We ran r²SCAN on Ho5Os4Ge10 [P4/mbm] and found that its volume is 19.0 Å3/atom.